DFT results

r2SCAN predicts that Ni$_6$AlGe [#123] has a distance to the convex hull of 41 meV per atom, an E$_{coh}$ of 4.72 eV/atom, a N(E$_F$) of 0.65 per eV per atom, a Sommerfeld parameter γ from the bare DOS at E$_F$ of 12.16 mJ/(mol K²) and a mass density of 8.51 g/cm3.

r2SCAN predicts that Sr$_4$Zn$_2$In [#166] has a distance to the convex hull of 79 meV per atom, an E$_{coh}$ of 2.02 eV/atom, a N(E$_F$) of 0.78 per eV per atom, a Sommerfeld parameter γ from the bare DOS at E$_F$ of 12.88 mJ/(mol K²) and a mass density of 4.05 g/cm3.